First-principles data

compound & space group & functional & result \\
\hline
La2Rh4NiPtB2 & I4/mmm & HISS & unit cell volume 301.6 Å³; number of atoms in the cell 20 \\
Ti-V-W-Ag compound TiV$_{5}$W$_{3}$Ag & P4/nmm & DFT-PBEsol & volume of the conventional unit cell (20 atoms) 287.8 Å³; volume per atom 14.39 Å³ \\